Calculated properties

## wurtzite cadmium selenide(112̄0) surface in P6₃mc
r²SCAN results
surface energy: 0.33 J/m2

## WCo3 in P-6m2, (11-23) surface
r²SCAN results
remark: perhaps lowered by a distortion
surface energy: 2.21 J/m2

## L12 Pt₃In(111) surface in Pm3̄m, 4.6 Å slab
GGA-PBEsol results
surface energy: 1.59 J/m2

## ZrRuNiIn(110) surface in F4̄3m, 9.0 Å slab
MACE-MPA-0 (machine-learned potential) results
surface energy: 1.36 J/m2

## MgZn2-type HfAl₂(101̄1) surface, terminated by half a layer of Al, with 2 Al beneath
r²SCAN results
surface energy: 1.90 J/m2

## Sb(N₃)Cl₄(102̄) surface in P2₁/c
r2SCAN+rVV10 results
surface energy: 0.09 J/m2

## fluorite-type thulium dihydride(111) surface
r²SCAN results
surface energy: 0.92 J/m2

## MgZrN₂(110) surface in I4₁/amd, 4.7 Å slab
HISS results
remark: doubtful: it includes the strain energy of another functional's geometry
surface energy: 3.31 J/m2